Simulation summary

Within r2SCAN+rVV10, PdRuBr6 (space group C2/m) is found to have an average volume of palladium atoms by Bader partitioning of 17.7 Å³, an average volume of ruthenium atoms by Bader partitioning of 14.2 Å³ and an average volume of bromine atoms by Bader partitioning of 31.0 Å³. Within r2SCAN, chalcopyrite lithium indium selenide (space group I-42d, no. 122) is found to have a powder SHG coefficient of 16.8 pm/V, a largest second-harmonic generation d coefficient for all-parallel polarisations of 23.0 pm/V and a Miller's delta of 0.202 pm/V. ZnHfN2 (space group P3m1, no. 156) was studied in r2SCAN, where its lattice thermal conductivity along the a axis at 300 K from the Boltzmann transport equation with r2SCAN equals 9.46 W/mK, its lattice contribution to the thermal conductivity along b at 300 K (Boltzmann transport, r2SCAN meta-GGA) equals 9.46 W/mK, its c-axis lattice thermal conductivity at 300 K from the Boltzmann transport equation with r2SCAN equals 6.99 W/mK, its phonon mean-free-path at a normalised accumulated thermal conductivity of 0.5 at 300 K (Peierls–Boltzmann equation, r²SCAN) equals 32.6 nm, its isotope-pure κph at T = 300 K, averaged over directions (BTE, r2SCAN) equals 8.75 W/mK and its τ_4ph⁻¹/τ_tot⁻¹ for heat-carrying modes (r2SCAN-BTE, T = 300 K) equals 9.1 %. Within r2SCAN+D4, LaSeO3H (space group P21/m) is found to have a lowest zone-centre optic mode frequency (negative when imaginary) of 35.64 cm-1, a direction-averaged optical dielectric constant of 3.178 and a directionally averaged long-wavelength refractive index of 1.783. Zr2FeIn (space group P4/mmm) was studied in PBEsol+SOC, where its density of states within about 0.2 eV of the Fermi energy equals 0.814 states/eV per atom, its largest on-site spin moment equals 1.008 μ_B and its maximum absolute site-resolved orbital moment m_orb equals 0.028 μ_B. SnPbTe2 (space group P4/nmm) (4 + 4 superlattice) was studied in HSE06, where its volume per atom equals 33.4 Å^3/atom. BiIn3Te2 (space group I4/mmm, no. 139) was studied in r2SCAN, where its phonon cutoff energy equals 16 meV. Within HSE06, ordered BeSnAs1.5P0.5 (100) (space group C2, no. 5) (terminated by a half-occupied layer of As over BeSn, from the bulk band edges) is found to have a valence band maximum below the vacuum level of 5.42 eV. a trigonal CaMg2Sb2 (0001)/orthorhombic SrBi2Ta2O9 (100) junction was studied in r2SCAN+rVV10, where its work of separation per unit area equals 1.28 J m⁻², its d_min (film–substrate) equals 1.96 angstrom and its dipole potential step across the interface equals -0.43 eV. Zr2FePtBi2 (space group I-42d, no. 122) was studied in r2SCAN, where its cv at 298 K equals 0.168 J/g·K. Li9Al4 (space group C2/m, no. 12) was studied in r2SCAN, where its average imaginary part of the interband relative permittivity (800–2500 nm) equals 19. ordered InAs0.25P0.75 (space group P-43m, no. 215) was studied in r2SCAN+rVV10, where its mass per unit volume equals 4.98 g/cc, its energy relative to the most stable decomposition products equals 4 meV/atom and its crystal binding energy relative to isolated atoms equals 3.38 eV atom⁻¹. Within r2SCAN+rVV10, the (001) surface of alpha-PbO (space group P4/nmm) (ending in Pb over 2 O) is found to have a cleavage energy of 24.3 meV/Å² and a mean of the two principal surface stresses (tension positive) of 0.3 N/m. lutetium tritelluride (LuTe3) (space group Cmcm, no. 63) was studied in r2SCAN+rVV10, where its mass per unit volume equals 7.96 g/cc, its energy relative to the most stable decomposition products equals 30 meV/atom, its crystal binding energy relative to isolated atoms equals 3.96 eV atom⁻¹ and its density of states at the Fermi level equals 0.20 per eV per atom. Within OFR2, Ta2TiVSi4 (space group Pmm2, no. 25) is found to have a density of states within about 0.2 eV of the Fermi energy of 0.462 states/eV per atom. alpha-copper(II) iodate was studied in r2SCAN, where its phonon cutoff frequency equals 817 cm-1, its frequency of the uppermost LO branch as q → 0 equals 817 cm-1, its ⟨ωph⟩ equals 335 cm-1, its Debye temperature from the first moment of the phonon density of states equals 643 K, its widest phononic band gap equals 170 cm-1 and its zero-point vibrational energy equals 62.3 meV/atom. Within r2SCAN, Na2PbUO6 (space group R3, no. 146) is found to have a Vzz at the Pb nucleus of 1.63 ×10²¹ V/m², a Pb-site field-gradient asymmetry parameter of 0.00, a Vzz at the U nucleus of -3.15 ×10²¹ V/m² and a U-site field-gradient asymmetry parameter of 0.00. Ba3Gd(BO3)3 (space group R-3, no. 148) was studied in r2SCAN, where its energy above hull (E_hull) equals 0.0 meV/atom, its crystal binding energy relative to isolated atoms equals 6.53 eV atom⁻¹ and its mass per unit volume equals 5.31 g/cc. LaAsOSe2 (space group P4/nmm, no. 129) was studied in r2SCAN+rVV10, where its heat of formation equals -1.73 eV atom⁻¹. Sb on Te's site in HgGa4Sb4Te (space group R3m) (in the growth that favours it most) was studied in r2SCAN+rVV10 with HSE06 band edges, where its defect formation energy E^f for a mid-gap Fermi level equals 0.48 eV. Within r2SCAN+rVV10, Ba2Ca2P2O (space group I4/mmm, no. 139) is found to have a cv at 298 K of 0.373 J/g·K. Within r2SCAN+rVV10, the Co_Zn defect (site 2 of 3) in tetragonal zinc phosphide (substituted fraction x = 1/24) is found to have a M_tot per cell of 3 μ_B and a largest on-site spin moment of 2.081 μ_B. Sc5Ga2Al13 (space group P4/m) (spin-orbit: if heavy) was studied in r2SCAN, where its ρph(300 K) along the best-conducting direction (r2SCAN, SOC-corrected where applicable) equals 7.78 μΩ-cm, its ρ_max/ρ_min over directions (r2SCAN, SOC-corrected where applicable) equals 1.03, its phonon contribution to the electrical resistivity at 77 K (Ziman formula) equals 0.68 μΩ-cm, its phonon-limited TCR at 300 K (r2SCAN, including any SOC correction) equals 0.404 % per K, its r2SCAN Drude scattering time τ of electrons at 300 K, including any SOC correction equals 20.8 fs and its unscreened free-carrier plasma energy (r2SCAN meta-GGA, any SOC correction included) equals 5.45 eV. Within r2SCAN, Co2NiAl3 (space group C2/m, no. 12) is found to have a lattice parameter along the a axis of 8.360 angstrom, a b lattice parameter of 3.800 angstrom, a length of lattice vector c of 4.916 angstrom, a mass per unit volume of 6.035 g/cc, a mean nearest-neighbour distance of 2.398 angstrom and a conventional unit cell angle β of 114.9 deg. Within r2SCAN+rVV10 with HSE06 band edges, Cmc21 Ag5SbS4(010) on F-43m AlP(110) is found to have a valence band discontinuity ΔEv (positive if higher in Ag5SbS4) of 0.418 eV and a conduction band discontinuity ΔEc (positive if higher in Ag5SbS4) of -0.367 eV. Within HSE06, ordered Hg0.5Zn0.5GeO3 (space group C2/c, no. 15) is found to have a calculated minimum direct band gap of 3.21 eV and a calculated band gap in the presence of spin-orbit coupling of 3.08 eV. Ir2ZnSi (space group P4/mmm, no. 123) was studied in HSE06, where its density of states within about 0.2 eV of the Fermi energy equals 0.262 states/eV per atom, its G_Hill equals 96.25 GPa, its Young's modulus (Voigt–Reuss–Hill average) equals 254.0 GPa, its single-crystal elastic constant C11 equals 470.1 GPa, its single-crystal elastic constant C12 equals 125.3 GPa and its single-crystal elastic constant C13 equals 179.1 GPa. Co2RuAl3 (space group P4/mmm, no. 123) was studied in r2SCAN, where its heat of formation equals -0.59 eV atom⁻¹. CuFeSe2 (space group P-42m) was studied in PBE, where its μ_spin(Fe) equals 2.77 μ_B. Within LDA, the Ba_Y defect in hexagonal YH3O3 (substituted fraction x = 1/4) (remark: doubtful: the moment doesn't fit the electron count, so bands are partly filled on this k-mesh) is found to have a M_tot per cell of 0.680 μ_B and a largest on-site spin moment of 0.044 μ_B. CuScF6 (space group Cm) was studied in r2SCAN+U, where its mass per unit volume equals 2.62 g/cc and its energy relative to the most stable decomposition products equals 38 meV/atom. Within r2SCAN, Ti3CuO (space group Cmcm, no. 63) is found to have a calculated E_gap of 0.00 eV.